Computed values

Crystal, Space group, System, Method, Remark, Result
BS₂ (100) surface, P2₁/c, "top layer S, then 2 S, from the bulk band edges", HSE06, -, surface ionisation energy 6.42 eV
LaRu2B2, I4/mmm, -, r2SCAN, -, Im ε_inter at ħω = 3 eV 11; Im ε_inter at ħω = 5 eV 8.6
amorphous Sb34Ge15Se51, -, -, r2SCAN+rVV10, a learned potential made the glass, gravimetric density 5.109 g cm⁻³; E 20.709 GPa; average atomic coordination 2.740; bond length averaged over all bonds 2.605 Å; energy of formation -0.132 eV atom⁻¹
CdZnMg₄O₆, C2, "+2% [010] uniaxial strain, lateral dimensions fixed", HSE12, -, theoretical smallest valence-to-conduction band gap at the same k-point 4.401 eV
Ni₂CoMo, I4̄m2, -, r2SCAN, -, bare Drude plasma energy 3.87 eV; smallest principal value of unscreened ħω_p 2.73 eV; first (lowest) plasmon energy 15.14 eV; total solar absorptance of an opaque surface 35 %; light transmittance τv of a 10 nm layer 9 %; spectral width of the indefinite-permittivity range 0.00 eV
ScLuSi, I4/mmm, (001) plane strained biaxially by -2%, PBEsol, -, atomic volume 20.4 Å³ per atom
Ta₀.₅₁Si₀.₃₅Hf₀.₁₄O₂.₂₅ glass, -, -, r2SCAN+rVV10, a learned potential made the glass; the cells have voids, specific mass 5.74 g cm⁻³
Ni₄Ca₃Si₂, C2/m, -, r2SCAN, -, mean atoms-in-molecules (AIM) charge on Ca 1.33 e; mean atoms-in-molecules (AIM) charge on Ni -0.81 e; mean atoms-in-molecules (AIM) charge on Si -0.38 e
CuAu₃La₂, Pmm2, "Au-site Pt (Pt_Au) (next to 3 Au), sublattice concentration 1/12", WC, -, density of states N(E) averaged over approximately EF ± 0.4 eV 0.689 states/eV per atom
Sc2HfRu3Si3, Amm2, -, PBEsol, -, density of states N(E) averaged over approximately EF ± 0.2 eV 0.365 states/eV per atom; shear modulus (VRH average) 103.3 GPa; Hill-averaged Young's modulus 261.3 GPa; νH 0.264; vL (polycrystal) 6.351 km s⁻¹; shear sound speed (polycrystalline) 3.596 km s⁻¹
"orthorhombic ruthenium diboride (110)/L-Mg₂NF(001) junction, lattice match 3", -, -, r2SCAN+rVV10, -, closest atomic contact across the interface 1.44 Å; interface dipole potential step ΔV 2.77 eV
monoclinic W₃Gd₂O₁₂, -, at 600 kelvin, r2SCAN, -, phonon frequency below which 50% of the heat is carried for a grain size of 100 nm 48 1/cm; phonon frequency below which 90% of the heat is carried for a grain size of 100 nm 670 1/cm
Eu3(BO3)2, C2/c, -, HSE06, -, theoretical Eg^dir 2.36 eV
Cd₂Cu₂SSe₃, Cmmm, -, PET-MAD-S 1.6 (machine-learned potential), -, formation energy from the elements -0.24 eV atom⁻¹
PdMgLa, P6̄2m, -, r2SCAN, -, stiffness coefficient c11 82.3 GPa; stiffness coefficient c12 46.6 GPa; stiffness coefficient c13 55.1 GPa; stiffness coefficient c33 90.2 GPa; stiffness coefficient c44 29.0 GPa
GaC₄N₂H₄Cl₃, C2/c, -, r2SCAN+rVV10, without LO-TO splitting, highest phonon wavenumber at q = 0 (without LO–TO splitting) 3208 1/cm
C₄H₁₂N₄O₆, C2/c, -, r2SCAN+rVV10, -, energy above hull (E_hull) 434 meV atom⁻¹; cohesive energy 4.02 eV atom⁻¹; volumetric mass density 1.64 g cm⁻³
Ni15Zn4Sn, P4/mmm, 119Sn Mössbauer spectrum, r2SCAN, -, Sn isomer shift relative to CaSnO₃ or SnO₂ 1.39 mm/s; Sn quadrupole splitting -0.10 mm/s; Vzz(Sn) 1.17 ×10²¹ V/m²; EFG asymmetry (Sn) 0.00
YFeRuB2, I-4m2, 99Ru Mössbauer spectrum, r2SCAN, -, isomeric shift of ruthenium referred to Ru metal 0.04 mm/s; quadrupolar coupling constant at the Ru nucleus 0.36 mm/s; Vzz(Ru) 4.60 ×10²¹ V/m²; EFG asymmetry (Ru) 0.00
Cs2HgClBr3, Immm, -, PET-OMAD-S (machine-learned potential), -, lowest Γ-point phonon frequency excluding acoustic modes (imaginary reported as negative) 29.61 1/cm
ZrSi₅C₆, R3, cell parameters taken from TiSi₅C₆, r2SCAN, -, lowest Γ-point phonon frequency excluding acoustic modes (imaginary reported as negative) 150.5 1/cm; mean electronic dielectric constant ε∞ 8.284; isotropically averaged refractive index n(λ → ∞) 2.878; optical birefringence (extraordinary minus ordinary) 0.051
Zn₄CdSe₄S, Imm2, -, r2SCAN shifted to the HSE06 gap, -, refractive index n (λ → ∞) 2.43; high-frequency relative permittivity 5.92; RI at 589 nm 2.62; birefringence Δn at long wavelengths 0.006; birefringence at 589 nm 0.008; direct-transition absorption onset at α = 1 × 10⁴ cm⁻¹ 2.35 eV
TaNbV2O6, R3, -, r2SCAN+U, -, Vzz(Ta) -8.60 ×10²¹ V/m²; EFG asymmetry (Ta) 0.19; Ta quadrupolar coupling magnitude 659 MHz; max. NQR freq. (Ta) 141 MHz; Vzz(Nb) -8.50 ×10²¹ V/m²; EFG asymmetry (Nb) 0.28
BaS, P63/mmc, +2.25% shear strain between [0001] and [11-20], PBEsol, -, strain energy Es 1.320 meV atom⁻¹; tangential stress 0.599 GPa
Ga₃Rh₄V, P4/mmm, -, r2SCAN, -, density of states at the Fermi level 0.35 per eV per atom
CrV₂B₆, P6/mmm, "vanadium-site Ta (Ta_V), sublattice concentration 1/12", PBEsol, -, density of states N(E) averaged over approximately EF ± 0.4 eV 0.446 states/eV per atom; degree of spin polarisation around EF 9.93 %; total spin moment per cell 5.23 μB; maximum atom-resolved spin moment 1.034 μB
Sn₂Ge₃Se₂Te₃ (112̄0) surface, R3m, 8.3-Å-thick slab, MACE-MPA-0 (machine-learned potential), -, γ_surf 0.19 J m⁻²
ZnYF₆, Fm3̄m, -, r2SCAN, -, yttrium 4d density of states at the Fermi energy per eV per yttrium atom 0.043; zinc 3d density of states at the Fermi energy per eV per zinc atom 0.75; fluorine 2p density of states at the Fermi energy per eV per fluorine atom 0.29
HfRa₂S₄, I4/mmm, -, r2SCAN+rVV10 shifted to the HSE06 gap, -, refractive index n (λ → ∞) 2.45; high-frequency relative permittivity 5.99; RI at 589 nm 2.64; birefringence Δn at long wavelengths 0.048; birefringence at 589 nm 0.070; direct-transition absorption onset at α = 1 × 10⁴ cm⁻¹ 1.92 eV
BaFe₂P₂O₈, P1, -, r2SCAN+U and HSE06, signs depend on the cell's orientation, piezoelectric stress constant (e11) 0.15 C m⁻²; piezoelectric stress constant (e12) -0.05 C m⁻²; piezoelectric stress constant (e13) -0.01 C m⁻²; piezoelectric stress constant (e14) 0.05 C m⁻²; piezoelectric stress constant (e15) 0.05 C m⁻²; piezoelectric stress constant (e16) -0.08 C m⁻²
GaAgTe₂, P4̄m2, electrons as charge carriers, HSE06 + spin-orbit coupling, -, maximum power factor per unit relaxation time (PF/τ) at room temperature 3.8 ×10¹⁰ W/(m K² s); maximum power factor per unit relaxation time (PF/τ) at 600 K 13 ×10¹⁰ W/(m K² s); maximum power factor per unit relaxation time (PF/τ) at 900 K 28 ×10¹⁰ W/(m K² s)
LaAt₂Br, Cmcm, -, r2SCAN+rVV10, -, energy above hull (E_hull) 12 meV atom⁻¹; volumetric mass density 6.74 g cm⁻³; formation energy per atom including spin-orbit coupling -1.653 eV atom⁻¹